Simulation summary

Compound  Space group  Functional  Result
LuAlO3  R3c  PBE  volume of the conventional unit cell (hexagonal axes) 311.8 Å³; number of atoms in the cell 30
IrPt2B2  P6_3/mmc  r2SCAN  volume of the conventional unit cell 120.9 Å³; number of atoms in the cell 10
RhIn2  P4/mmm  PBEsol  volume of the conventional unit cell 62.32 Å³; number of atoms in the cell 3; volume per atom 20.77 Å³
metatelluric acid  P2_1/c  r2SCAN+rVV10  volume of the conventional unit cell (14 atoms) 133.7 Å³
yttrium fluoroselenide  P-6m2  HSE06  volume of the conventional unit cell 54.57 Å³; number of formula units Z 1; volume per atom 18.19 Å³
BaLa4Bi4Te  I4/mmm  r2SCAN  volume of the conventional unit cell 764.0 Å³; number of atoms in the cell 20; volume per atom 38.20 Å³
PNO  I2_12_12_1  PBEsol  volume of the conventional unit cell (12 atoms) 151.3 Å³
Li3AsSSe3  Cm  PET-OMat-S (machine-learned potential)  volume of the conventional unit cell (Z = 2) 375.8 Å³
CdZnS2  P3m1  Stillinger-Weber (force field)  volume of the conventional unit cell 354.4 Å³; number of formula units Z 4
CaPdGa6  P4/mmm  HSE06  volume of the conventional unit cell (8 atoms) 153.1 Å³; volume per atom 19.13 Å³
Sc4Ni6Sn3Ge  Pm  MACE-MPA-0 (machine-learned potential)  volume of the conventional unit cell 231.8 Å³; number of formula units Z 1
YBeNS  P6_3mc  r2SCAN+rVV10  volume of the conventional unit cell 121.9 Å³; number of atoms in the cell 8
Zr6GaGe  P-6m2  PET-OMat-S (machine-learned potential)  volume of the conventional unit cell (8 atoms) 165.2 Å³
Zr2CO  R3m  r2SCAN  volume of the conventional unit cell (hexagonal axes, Z = 3) 153.6 Å³
CaAs2P  P-1  HSE06  volume of the conventional unit cell (Z = 2) 178.8 Å³
Ca2CoMnO5  Ima2  r2SCAN+U  volume of the conventional unit cell (36 atoms) 436.7 Å³